DFT results

| Compound | Symmetry | Method | Calculated E_CBM − E_VBM in the gapped spin channel [eV] |
|---|---|---|---|
| monoclinic AgMn₂Se₄ | P2/m, #10 | DFT (r2SCAN) | 0.87 |
| monoclinic Na₂MnVSe₄ | P2/m, #10 | DFT (r2SCAN) | 1.69 |